{"compound": "Zr6C5N", "space_group": "C2/m", "method": "LDA", "unit cell volume (24 atoms) [Å³]": 296.6, "volume per atom [Å³]": 12.36}
{"compound": "Mg₃BN₃", "space_group": "#194", "method": "r2SCAN+rVV10", "unit-cell volume (14 atoms) [Å³]": 172.2}
{"compound": "BaTiSe₂S", "space_group": "#123", "method": "r2SCAN+rVV10", "volume of the conventional unit cell (5 atoms) [Å³]": 121.9}
{"compound": "potassium indium chloride (K₃In₇Cl₁₀)", "space_group": "#1", "method": "PBEsol", "conventional cell volume (20 atoms) [Å³]": 654.2, "volume per atom [Å³]": 32.71}
{"compound": "FePt₂Mn₆ intermetallic", "space_group": "#12", "method": "r²SCAN", "remark": "not the ground state", "unit-cell volume [Å³]": 268.6, "number of atoms in the cell": 18}
{"compound": "cesium zinc thallium fluoride (CsZnTlF₄)", "space_group": "#107", "method": "r2SCAN+SOC", "volume of the conventional unit cell (Z = 2) [Å³]": 255.3, "volume per atom [Å³]": 18.23}
{"compound": "HfSc2Au", "space_group": "P4/mmm", "method": "r²SCAN", "cell volume [Å³]": 85.20, "number of formula units Z": 1}
{"compound": "ordered Mg₀.₄Cd₀.₄Hg₀.₂Se", "space_group": "#5", "method": "r2SCAN+D3(BJ)-ATM", "unit cell volume (20 atoms) [Å³]": 550.8}
{"compound": "tin oxide (SnO)", "space_group": "#64", "method": "HSE06+D3", "unit cell volume (16 atoms) [Å³]": 286.8}
{"compound": "Pb₂(SO₄)F₂", "space_group": "#15", "method": "r²SCAN", "volume of the conventional unit cell [Å³]": 522.0, "number of atoms in the cell": 36}
{"compound": "ordered Mg₀.₄Cd₀.₂Zn₀.₄Te", "space_group": "#44", "method": "PBEsol", "cell volume [Å³]": 624.7, "number of atoms in the cell": 20}
{"compound": "indium phosphide (InP)", "method": "PET-OMat-S (machine-learned potential)", "unit cell volume (Z = 4) [Å³]": 211.6}
{"compound": "GeO2", "space_group": "P-31m", "method": "r²SCAN", "volume of the unit cell (Z = 3) [Å³]": 82.17}
{"compound": "silver lead oxide (AgPbO₃)", "space_group": "#204", "method": "r²SCAN", "conventional cell volume (40 atoms) [Å³]": 541.2, "volume per atom [Å³]": 13.53}
{"compound": "lead strontium titanium oxide (PbSrTi₂O₆)", "space_group": "#123", "method": "r²SCAN", "cell volume (Z = 1) [Å³]": 121.1, "volume per atom [Å³]": 12.11}
{"compound": "Sr₂AuO₂Br", "space_group": "#166", "method": "r²SCAN", "cell volume V (hexagonal axes, Z = 3) [Å³]": 419.5}